crystal  symmetry  method  result
orthorhombic Li2NaH3  #71  DFT-r2SCAN  cell volume V (12 atoms) 122.8 Å³
rhombohedral HfIn2MgO6  #148  DFT-PBEsol  cell volume V (hexagonal axes) 370.7 Å³; number of formula units Z 3
Ba2Cu2ZnO2Se2  I4/mmm  PET-OMat-S (machine-learned potential)  cell volume V 342.4 Å³; number of formula units Z 2
monoclinic ZrO2  #14  DFT (LDA)  cell volume V 135.9 Å³; number of atoms in the cell 12
rock-salt LaTe  #225  DFT-r2SCAN  cell volume V (Z = 4) 273.9 Å³; volume per atom 34.24 Å³
alpha-Dy2S3  -  DFT-HSE06  cell volume V (20 atoms) 427.0 Å³
tetragonal GaSrBa2O  #123  SevenNet-l3i5 (machine-learned potential)  cell volume V 158.7 Å³; number of atoms in the cell 5
KMn3O6  C2/c  r2SCAN+U  cell volume V 1134 Å³; number of atoms in the cell 80; volume per atom 14.18 Å³